Computed values

r2SCAN meta-GGA run on Mo₂Ni intermetallic in #140 finished: cell volume = 167.7 Å³, number of formula units Z = 4, volume per atom = 13.97 Å³
SevenNet-0 (machine-learned potential) run on ScCuS₂ (scandium copper sulfide) in #156 finished: volume of the unit cell (Z = 1) = 73.55 Å³, volume per atom = 18.39 Å³
HSE06 hybrid DFT run on Ca3Fe2PbO9 in P-3m1 finished: conventional cell volume (15 atoms) = 189.4 Å³, volume per atom = 12.63 Å³
rev-vdW-DF2 run on zinc aluminate spinel in #227 finished: unit cell volume (56 atoms) = 537.6 Å³, volume per atom = 9.600 Å³
rev-vdW-DF2 run on WTiSSe₂Te in #156 finished: cell volume = 259.1 Å³, number of atoms in the cell = 12, volume per atom = 21.59 Å³
PET-OMAD-S (machine-learned potential) run on Pb₅C₂Ge₃ in #119 finished: unit cell volume (20 atoms) = 514.8 Å³
PET-OMat-S+D3(BJ) (machine-learned potential) run on Cs₄Ca₄AsPSb₂ in #5 finished: unit cell volume = 926.8 Å³, number of formula units Z = 2
r2SCAN+U+rVV10 run on chromium oxide bromide (CrOBr) in #59 finished: unit cell volume = 104.4 Å³, number of formula units Z = 2
r2SCAN meta-GGA run on Y₃PtAl₃Ge₂ (yttrium platinum aluminum germanide) in #189 finished: unit cell volume (9 atoms) = 178.0 Å³
PET-OMAD-S (machine-learned potential) run on RbTlTe (rubidium thallium telluride) in #160 finished: volume of the conventional unit cell (hexagonal axes, 9 atoms) = 373.9 Å³, volume per atom = 41.54 Å³
HSE06 hybrid DFT run on ZrIr₂Co intermetallic in #12 finished: cell volume (Z = 2) = 115.4 Å³, volume per atom = 14.43 Å³
r2SCAN+D3(BJ) run on TaMo₃S₇Se in #156 finished: unit cell volume = 223.0 Å³, number of formula units Z = 1, volume per atom = 18.58 Å³
DFT (PBEsol) run on Hf₅TaW₂C₈ (hafnium tantalum tungsten carbide) in #10 finished: volume of the conventional unit cell (16 atoms) = 183.3 Å³
r2SCAN meta-GGA run on InGa₂BP₄ in #6 finished: conventional cell volume = 153.8 Å³, number of formula units Z = 1
r2SCAN meta-GGA run on Ni₃PdBe₄ intermetallic in #229 finished: conventional cell volume (Z = 2) = 149.8 Å³
r2SCAN meta-GGA run on ZnTi2Te4 in C2/m finished: volume of the unit cell (14 atoms) = 350.4 Å³, volume per atom = 25.03 Å³
BEEF-vdW run on vanadium diboride (VB₂) in #166 finished: unit-cell volume (hexagonal axes) = 150.5 Å³, number of atoms in the cell = 18, volume per atom = 8.359 Å³
HSE06+D3(BJ) run on ZnSbI in #63 finished: cell volume = 389.2 Å³, number of formula units Z = 4
r2SCAN meta-GGA run on cobalt metal (Co) in #223 finished: unit-cell volume = 87.38 Å³, number of atoms in the cell = 8
MACE-MPA-0 (machine-learned potential) run on LiLa₂O₃H in #71 finished: volume of the conventional unit cell = 175.3 Å³, number of atoms in the cell = 14
GFN1-xTB (tight binding) run on Ge3Si4 in R3m finished: unit-cell volume (hexagonal axes) = 962.4 Å³, number of formula units Z = 6, volume per atom = 22.91 Å³
DFT (PBE) run on Ag₂Al₃ intermetallic in #164 finished: unit-cell volume (5 atoms) = 91.16 Å³
BEEF-vdW run on ordered Mg₀.₅Cd₀.₅S in #141 finished: conventional cell volume = 315.4 Å³, number of atoms in the cell = 16
DFT (PBEsol) run on MoPd₄ intermetallic in #139 finished: conventional cell volume = 146.1 Å³, number of formula units Z = 2
DFT (PBEsol) run on ordered Hf₀.₅Ti₀.₅S₂ in #65 finished: cell volume V (12 atoms) = 246.0 Å³
PET-OMat-S (machine-learned potential) run on Hf₃Nb₃B₄ (hafnium niobium boride) in #38 finished: unit cell volume (20 atoms) = 273.5 Å³
r2SCAN meta-GGA run on dipotassium dicarbonate (K₂C₂O₅) in #5 finished: unit cell volume (Z = 2) = 279.0 Å³, volume per atom = 15.50 Å³
r2SCAN+rVV10 run on mercury(II) sulfide (HgS) in #15 finished: unit cell volume (Z = 4) = 194.6 Å³, volume per atom = 24.32 Å³
HSE06 hybrid DFT run on Pt2Cu in Fd-3m finished: unit-cell volume = 389.2 Å³, number of formula units Z = 8
r2SCAN+U run on lanthanum nickel manganese oxide (La₂NiMnO₆) in #12 finished: cell volume V (Z = 2) = 232.8 Å³
rev-vdW-DF2 run on SnHfO₃ (tin hafnium oxide) in #148 finished: cell volume V (hexagonal axes) = 517.3 Å³, number of formula units Z = 6
PET-OMat-S (machine-learned potential) run on wolframite indium orthotantalate finished: conventional cell volume (Z = 2) = 150.3 Å³